crystal, symmetry, theory, result
Pt2Ni2Fe3, C2/m, r2SCAN, C11 285 GPa; C12 201 GPa; C13 132 GPa; C22 237 GPa; C23 177 GPa; C33 314 GPa
C14H8CuN6O2, P-1, r2SCAN+rVV10, C11 24.3 GPa; C12 18.7 GPa; C13 9.0 GPa; C22 24.3 GPa; C23 5.9 GPa; C33 39.1 GPa
Zn2Ni5Si, I4/mmm, r2SCAN, C11 281 GPa; C12 120 GPa; C13 180 GPa; C33 236 GPa; C44 122 GPa; C66 86.9 GPa
Pt2Ba3As4, C2/m, r2SCAN+rVV10, C11 99.6 GPa; C12 52.5 GPa; C13 36.4 GPa; C22 125 GPa; C23 46.5 GPa; C33 118 GPa